| formula | symmetry | functional | real permittivity ε′ at 633 nm | imaginary part of the dielectric constant at a wavelength of 633 nm |
|---|---|---|---|---|
| CNbPV | P6₃mc | DFT-r2SCAN | 0.59 | 20 |
| RuB | I41md | DFT-r2SCAN | 14 | 18 |
| Mg₂Pd₂Sn | Immm | DFT-r2SCAN | -3.6 | 9.7 |
| Cu₃Ni₃Zn₂ | Pmmm | DFT-r2SCAN | -7.7 | 18 |
| Ag₂CuIn₃Mg₃ | P6̄2m | DFT-r2SCAN | -15 | 33 |
| Nb12PdIn3 | Pmmm | DFT-r2SCAN | -8.0 | 30 |
| AgPd₈Sn₂ | Immm | DFT-r2SCAN | -8.5 | 18 |
| Ge₂Pt₃ | Cmcm | DFT-r2SCAN | -3.0 | 20 |
| Nb₂RhSi₂ | P4/mbm | DFT-r2SCAN | 4.5 | 27 |
| AlLaMgNi | Cmc2₁ | DFT-r2SCAN | 2.5 | 26 |
| SmAu2Si2 | I4/mmm | DFT-r2SCAN | 4.1 | 17 |
| AlPd₃Pt₂ | Cmmm | DFT-r2SCAN | -13 | 21 |